Computed values

- BaPbO3 (R3m): DFT-r2SCAN unit cell volume (hexagonal axes) 238.0 Å³, number of formula units Z 3, volume per atom 15.87 Å³
- SrCaMg (P4/nmm): DFT-r2SCAN unit cell volume 248.6 Å³, number of formula units Z 2